Task: estimate the DFT (r2SCAN) result for GdSn3 (Pm-3m).
Answer: total spin moment per formula unit 0.00 μB

Q: What does DFT-PBEsol give for orthorhombic NiPdFe (Amm2) (remark: another spin order may be lower)?
A: The total spin moment per formula unit is 3.82 μB.

Task: estimate the DFT (r2SCAN) result for Fe48Sn15Ge (Fmm2).
Answer: total spin moment per formula unit 126.93 μB

Q: What does r2SCANh give for monoclinic Sc7Au8MnS16 (C2/m) (remark: the magnetic order is undecided)?
A: The total spin moment per formula unit is 4.00 μB.

Task: estimate the DFT (r2SCAN) result for orthorhombic WTaCr2O8 (Imm2).
Answer: total spin moment per formula unit 0.00 μB

Task: estimate the DFT (r2SCAN) result for Pd2AlGe (P21/m).
Answer: total spin moment per formula unit 0.00 μB

Task: estimate the DFT (r2SCAN) result for Sc4N2S3 (Pnna).
Answer: total spin moment per formula unit 0.00 μB

Q: What does DFT (r2SCAN) give for trigonal Ge31Si (P3m1)?
A: The total spin moment per formula unit is 0.00 μB.

Task: estimate the r2SCAN+U result for hexagonal Rh4FeCu3O9 (P-6m2) (remark: the magnetic order is undecided).
Answer: total spin moment per formula unit 0.00 μB

Task: estimate the DFT (r2SCAN) result for monoclinic NpCuO4 (P2_1/c).
Answer: total spin moment per formula unit 0.00 μB

Q: What does BLYP give for orthorhombic Co5PtFeMn (Pmmm) (remark: another spin order may be lower)?
A: The total spin moment per formula unit is 12.25 μB.

Task: estimate the DFT-PBE result for monoclinic Ni5PtMn6 (P2/m) (remark: another spin order may be lower).
Answer: total spin moment per formula unit 26.49 μB

Q: What does DFT (LDA) give for orthorhombic manganese monotelluride (Cmc2_1)?
A: The total spin moment per formula unit is 0.00 μB.

Q: What does DFT (r2SCAN) give for tetragonal Ga5CoTb (P4/mmm) (remark: 4f moments left out)?
A: The total spin moment per formula unit is 0.00 μB.

Q: What does DFT (r2SCAN) give for monoclinic PdNb2Te6 (C2/m)?
A: The total spin moment per formula unit is 0.00 μB.

Task: estimate the DFT (r2SCAN) result for tetragonal Ir2BaBP (P4/mmm).
Answer: total spin moment per formula unit 0.00 μB